When ZrTi3S8 (R-3m) is calculated with r2SCAN (remark: doubtful: the cell and its end members may not have kept one structure), the energy of mixing from TiS2 and ZrS2 in the Fd-3m structure is 10.52 meV/atom.